Calculated properties

MoNiB [P21/m] was studied in r²SCAN, where its Mo 4d PDOS at EF (states/eV/Mo atom) equals 0.95, its Ni 3d PDOS at EF (states/eV/Ni atom) equals 0.69 and its B 2p PDOS at EF (states/eV/B atom) equals 0.15.

Na2LiFeN2 [Ibam] was studied in r²SCAN+rVV10, where its Fe 3d PDOS at EF (states/eV/Fe atom) equals 0.61 and its N 2p PDOS at EF (states/eV/N atom) equals 0.33.

Within r²SCAN, BaMg3In9 [C2/m] is found to have a Ba 5d PDOS at EF (states/eV/Ba atom) of 0.39, an In 5s PDOS at EF (states/eV/In atom) of 0.13 and an In 5p PDOS at EF (states/eV/In atom) of 0.33.

YZnGa5 [P4/mmm] was studied in r²SCAN, where its Y 4d PDOS at EF (states/eV/Y atom) equals 0.31, its Zn 3d PDOS at EF (states/eV/Zn atom) equals 0.020, its Ga 4s PDOS at EF (states/eV/Ga atom) equals 0.087 and its Ga 4p PDOS at EF (states/eV/Ga atom) equals 0.24.

Within r²SCAN, L21 Rh2HfIn is found to have a Rh 4d PDOS at EF (states/eV/Rh atom) of 0.76, a Hf 5d PDOS at EF (states/eV/Hf atom) of 0.50, an In 5s PDOS at EF (states/eV/In atom) of 0.024 and an In 5p PDOS at EF (states/eV/In atom) of 0.41.

SrCa3Ag4 [Pmm2] was studied in r²SCAN, where its Sr 4d PDOS at EF (states/eV/Sr atom) equals 0.80, its Ca 3d PDOS at EF (states/eV/Ca atom) equals 0.55 and its Ag 4d PDOS at EF (states/eV/Ag atom) equals 0.028.

Within r²SCAN, NiPSe [P2_13] is found to have a Ni 3d PDOS at EF (states/eV/Ni atom) of 0.78, a P 3p PDOS at EF (states/eV/P atom) of 0.28 and a Se 4p PDOS at EF (states/eV/Se atom) of 0.37.

Ti3Pt5 [Ibam] was studied in r²SCAN, where its Ti 3d PDOS at EF (states/eV/Ti atom) equals 0.91 and its Pt 5d PDOS at EF (states/eV/Pt atom) equals 0.20.

Within r²SCAN, BaTiIr [P4/nmm] is found to have a Ba 5d PDOS at EF (states/eV/Ba atom) of 0.87, a Ti 3d PDOS at EF (states/eV/Ti atom) of 1.22 and an Ir 5d PDOS at EF (states/eV/Ir atom) of 0.19.

LaMgPt2 [R-3m] was studied in r²SCAN, where its La 5d PDOS at EF (states/eV/La atom) equals 0.49, its La 4f PDOS at EF (states/eV/La atom) equals 0.050 and its Pt 5d PDOS at EF (states/eV/Pt atom) equals 0.097.

Within r²SCAN, Ca2Pt4AgGa3 [P-4m2] is found to have a Ca 3d PDOS at EF (states/eV/Ca atom) of 0.25, a Pt 5d PDOS at EF (states/eV/Pt atom) of 0.21, an Ag 4d PDOS at EF (states/eV/Ag atom) of 0.075, a Ga 4s PDOS at EF (states/eV/Ga atom) of 0.095 and a Ga 4p PDOS at EF (states/eV/Ga atom) of 0.41.

Ca2MgZn4In3 [P-4m2] was studied in r²SCAN, where its Ca 3d PDOS at EF (states/eV/Ca atom) equals 0.45, its Zn 3d PDOS at EF (states/eV/Zn atom) equals 0.010, its In 5s PDOS at EF (states/eV/In atom) equals 0.029 and its In 5p PDOS at EF (states/eV/In atom) equals 0.65.

Ca2NiPt4Si3 [P-4m2] was studied in r²SCAN, where its Ca 3d PDOS at EF (states/eV/Ca atom) equals 0.35, its Ni 3d PDOS at EF (states/eV/Ni atom) equals 1.64, its Pt 5d PDOS at EF (states/eV/Pt atom) equals 0.48 and its Si 3p PDOS at EF (states/eV/Si atom) equals 0.54.

Within r²SCAN, TiVRu [Cmcm] is found to have a Ti 3d PDOS at EF (states/eV/Ti atom) of 0.31, a V 3d PDOS at EF (states/eV/V atom) of 0.50 and a Ru 4d PDOS at EF (states/eV/Ru atom) of 0.18.

Ni3RhGe4 [Pm] was studied in r²SCAN, where its Ni 3d PDOS at EF (states/eV/Ni atom) equals 0.31, its Rh 4d PDOS at EF (states/eV/Rh atom) equals 0.32, its Ge 4s PDOS at EF (states/eV/Ge atom) equals 0.046 and its Ge 4p PDOS at EF (states/eV/Ge atom) equals 0.17.

La3AlSe2 [Immm] was studied in r²SCAN+rVV10, where its La 5d PDOS at EF (states/eV/La atom) equals 0.37, its La 4f PDOS at EF (states/eV/La atom) equals 0.066, its Al 3p PDOS at EF (states/eV/Al atom) equals 0.54 and its Se 4p PDOS at EF (states/eV/Se atom) equals 0.044.

YPdAu2 [Fmmm] was studied in r²SCAN, where its Y 4d PDOS at EF (states/eV/Y atom) equals 0.51, its Pd 4d PDOS at EF (states/eV/Pd atom) equals 0.13 and its Au 5d PDOS at EF (states/eV/Au atom) equals 0.056.

CaLaSn [P4/nmm] was studied in r²SCAN, where its Ca 3d PDOS at EF (states/eV/Ca atom) equals 0.22, its La 5d PDOS at EF (states/eV/La atom) equals 0.59, its La 4f PDOS at EF (states/eV/La atom) equals 0.055, its Sn 5s PDOS at EF (states/eV/Sn atom) equals 0.004 and its Sn 5p PDOS at EF (states/eV/Sn atom) equals 0.22.

TiTa5Mn4 [P4/mmm] was studied in r²SCAN, where its Ti 3d PDOS at EF (states/eV/Ti atom) equals 0.80, its Ta 5d PDOS at EF (states/eV/Ta atom) equals 0.27 and its Mn 3d PDOS at EF (states/eV/Mn atom) equals 0.23.

Within r²SCAN, Y2NiCu4Ga3 [P-4m2] is found to have an Y 4d PDOS at EF (states/eV/Y atom) of 0.90, a Ni 3d PDOS at EF (states/eV/Ni atom) of 0.80, a Cu 3d PDOS at EF (states/eV/Cu atom) of 0.14, a Ga 4s PDOS at EF (states/eV/Ga atom) of 0.049 and a Ga 4p PDOS at EF (states/eV/Ga atom) of 0.66.

Ag3Sn2GeTe6 [C2/m] was studied in r²SCAN+rVV10, where its Ag 4d PDOS at EF (states/eV/Ag atom) equals 0.066, its Sn 5s PDOS at EF (states/eV/Sn atom) equals 0.16, its Sn 5p PDOS at EF (states/eV/Sn atom) equals 0.074, its Ge 4s PDOS at EF (states/eV/Ge atom) equals 0.16, its Ge 4p PDOS at EF (states/eV/Ge atom) equals 0.088 and its Te 5s PDOS at EF (states/eV/Te atom) equals 0.010.

Within r²SCAN, TaRu2Pt [P4/mmm] is found to have a Ta 5d PDOS at EF (states/eV/Ta atom) of 0.28, a Ru 4d PDOS at EF (states/eV/Ru atom) of 0.95 and a Pt 5d PDOS at EF (states/eV/Pt atom) of 0.26.

Within r²SCAN, Th2S3 [Pnma] is found to have a Th 6d PDOS at EF (states/eV/Th atom) of 0.56, a Th 5f PDOS at EF (states/eV/Th atom) of 0.36 and a S 3p PDOS at EF (states/eV/S atom) of 0.043.

Sr3ScNb2O9 [P-3m1] was studied in r²SCAN, where its Sr 4d PDOS at EF (states/eV/Sr atom) equals 0.053, its Sc 3d PDOS at EF (states/eV/Sc atom) equals 0.33, its Nb 4d PDOS at EF (states/eV/Nb atom) equals 1.22 and its O 2p PDOS at EF (states/eV/O atom) equals 0.041.